Simulation summary

compound & symmetry & theory & result \\
\hline
NaCl-type scandium phosphide & - & DFT-PBEsol & volume of the unit cell 144.7 Å³; number of formula units Z 4 \\
C$_4$H$_9$N$_3$O$_2$ & P2$_1$/c & r²SCAN+rVV10 & volume of the unit cell 610.6 Å³; number of atoms in the cell 72 \\